Within r2SCAN+rVV10, β-Cd$_3$TeO$_6$ is found to have a unit cell volume (hexagonal axes, Z = 6) of 803.4 Å³.
Within r2SCAN+rVV10, h-GaTe is found to have a volume of the unit cell (Z = 4) of 242.2 Å³ and a volume per atom of 30.28 Å³.
Within GGA-PBEsol, KHfTa2N4 (space group P-3m1) is found to have a unit cell volume of 96.72 Å³ and a number of atoms in the cell of 8.
Within LDA, galena (PbS) is found to have a volume of the conventional unit cell of 200.3 Å³, a number of atoms in the cell of 8 and a volume per atom of 25.04 Å³.
rhombohedral Hf$_2$PtNiGe$_2$ (space group R3m, #160) was studied in MACE-MPA-0 (machine-learned potential), where its volume of the conventional unit cell (hexagonal axes, Z = 3) equals 327.9 Å³ and its volume per atom equals 18.22 Å³.
Within MACE-MPA-0 (machine-learned potential), YNiAl3 (space group Pnma) is found to have a unit cell volume of 351.4 Å³ and a number of atoms in the cell of 20.
trigonal CoPtPd$_2$Si$_5$ (space group P3m1, #156) was studied in HSE06, where its cell volume V equals 135.7 Å³ and its number of atoms in the cell equals 9.
3R-NbS$_2$ was studied in PBE+D3(BJ), where its volume of the unit cell (hexagonal axes, Z = 3) equals 166.3 Å³.